Calculated properties

## ScMgPd2Ga2 (P-3m1)
r²SCAN results
plasma frequency: 6.18 eV
rms Fermi velocity: 7.43 ×10⁵ m/s
resistivity times mean free path: 9.90 ×10⁻¹⁶ Ω m²
lowest plasma frequency: 6.17 eV
highest plasma frequency: 6.20 eV
resistivity times mean free path along best axis: 9.76 ×10⁻¹⁶ Ω m²

## Sn₃Ge₈Si (P3m1), applied [112̄0]–[0001] shear of +6.75%
GGA-PBEsol results
lowest optical phonon at the zone centre (negative if imaginary): 30.34 cm⁻¹